Simulation summary

Task: estimate the PET-MAD-S 1.6 (machine-learned potential) result for rhombohedral aluminum fluoride.
Answer: conventional cell volume (hexagonal axes, 24 atoms) 257.2 Å³

Task: estimate the r2SCAN meta-GGA result for rhombohedral Ti1 W1 [R3].
Answer: conventional cell volume (hexagonal axes) 391.5 Å³, number of atoms in the cell 24 and volume per atom 16.31 Å³

Task: estimate the GFN1-xTB (tight binding) result for rhombohedral Al1 Ga4 In2 P7 [R3m].
Answer: conventional cell volume (hexagonal axes) 970.4 Å³ and number of formula units Z 3

Task: estimate the r2SCAN+rVV10 result for RuOF2 [Immm].
Answer: conventional cell volume (Z = 2) 95.36 Å³

Q: What does r2SCAN meta-GGA give for trigonal Bi3 Ge2 Ni1 O18 Sb3 [P321]?
A: The conventional cell volume (Z = 1) is 340.5 Å³.

Q: What does r2SCAN meta-GGA give for monoclinic Cs1 Ga1 Se2 [C2/c]?
A: The conventional cell volume is 559.5 Å³ and the number of formula units Z is 4.

Task: estimate the r2SCAN+rVV10 result for monoclinic Ba3 Te8 Y4 [C2/m].
Answer: conventional cell volume (Z = 2) 1104 Å³

Q: What does r2SCAN meta-GGA give for Sc6As2P3Te [C2/m]?
A: The conventional cell volume is 489.1 Å³ and the number of formula units Z is 2.

Task: estimate the GGA-PBE result for rhombohedral thallium bismuth selenide (TlBiSe₂) [R-3m].
Answer: conventional cell volume (hexagonal axes, Z = 3) 367.7 Å³

Q: What does GGA-PBEsol give for monoclinic Al2 Be2 Co4 O11 [C2/c]?
A: The conventional cell volume is 646.0 Å³ and the number of atoms in the cell is 76.

Task: estimate the r2SCAN meta-GGA result for orthorhombic Hf1 Nb1 Si2 W2 [Amm2].
Answer: conventional cell volume 192.6 Å³ and number of formula units Z 2

Task: estimate the rev-vdW-DF2 result for orthorhombic Mo1 Te4 W1 [Pmma].
Answer: conventional cell volume 305.0 Å³, number of formula units Z 2 and volume per atom 25.42 Å³

Q: What does SevenNet-0 (machine-learned potential) give for NaLiTaNbO6 [R3]?
A: The conventional cell volume (hexagonal axes) is 374.4 Å³ and the number of atoms in the cell is 30.

Task: estimate the r2SCAN meta-GGA result for LiLa4Cd3 [I4/mmm].
Answer: conventional cell volume 484.2 Å³ and number of atoms in the cell 16

Task: estimate the GGA-PBEsol result for monoclinic Re1 V1 [P2₁/m].
Answer: conventional cell volume 54.80 Å³ and number of formula units Z 2

Q: What does PET-OMat-S (machine-learned potential) give for tetragonal Ag2 Cu1 Se4 Sn1 [I-4]?
A: The conventional cell volume is 419.1 Å³ and the number of formula units Z is 2.

Q: What does r2SCAN+rVV10 give for tetragonal In5 Ni1 Rh4 [P4/mmm]?
A: The conventional cell volume is 160.0 Å³, the number of atoms in the cell is 10 and the volume per atom is 16.00 Å³.

Q: What does PET-MAD (a learned potential that was trained on r2SCAN), at its own relaxed structure and not DFT's give for orthorhombic mercuric sulfate (HgSO₄) [Pmn2₁]?
A: The conventional cell volume (12 atoms) is 153.6 Å³.

Q: What does PET-OMat-S (machine-learned potential) give for tetragonal bismuth antimonate (BiSbO₄) [I4₁/a]?
A: The conventional cell volume is 336.5 Å³, the number of atoms in the cell is 24 and the volume per atom is 14.02 Å³.

Task: estimate the r2SCAN meta-GGA result for orthorhombic Ag2 Cu1 P1 Se4 [Pmn2₁].
Answer: conventional cell volume (16 atoms) 366.4 Å³

Q: What does GGA-PBE give for VTaC2 [P4/mmm]?
A: The conventional cell volume (Z = 1) is 41.05 Å³ and the volume per atom is 10.26 Å³.

Task: estimate the r2SCANh result for monoclinic Ag2 Cs1 Pa1 S2 Te2 [C2/m].
Answer: conventional cell volume (16 atoms) 501.6 Å³

Task: estimate the r2SCAN meta-GGA result for Mo3Sb [Pm-3n].
Answer: conventional cell volume 132.2 Å³ and number of formula units Z 2

Q: What does GGA-PBEsol give for tetragonal Cd1 Cu2 Se4 Si1 [I-4]?
A: The conventional cell volume (16 atoms) is 353.7 Å³.

Q: What does BEEF-vdW give for Ta3Nb3As3Sb2P [C2]?
A: The conventional cell volume (24 atoms) is 448.5 Å³ and the volume per atom is 18.69 Å³.

Q: What does r2SCAN meta-GGA give for La2Zr2O7 [C2/m]?
A: The conventional cell volume (Z = 2) is 400.5 Å³ and the volume per atom is 18.21 Å³.

Task: estimate the GGA-PBEsol result for monoclinic Cr2 Sc1 Te4 [C2/m].
Answer: conventional cell volume (14 atoms) 349.4 Å³

Task: estimate the r2SCAN meta-GGA result for MgMnRh2 [Fm-3m] (remark: not the ground state).
Answer: conventional cell volume (16 atoms) 228.6 Å³

Task: estimate the r2SCAN meta-GGA result for CaGa2Te4 [I422].
Answer: conventional cell volume (14 atoms) 444.1 Å³

Q: What does GGA-PBEsol give for monoclinic C1 N1 Ta1 Ti3 [Cm]?
A: The conventional cell volume (Z = 2) is 152.9 Å³.

Q: What does r2SCAN+D4 give for GdCl2 [R3m]?
A: The conventional cell volume (hexagonal axes, 9 atoms) is 238.4 Å³.

Q: What does SevenNet-0 (machine-learned potential) give for tetragonal Au1 Cu1 Hf1 Ti1 [P4mm]?
A: The conventional cell volume is 67.38 Å³ and the number of atoms in the cell is 4.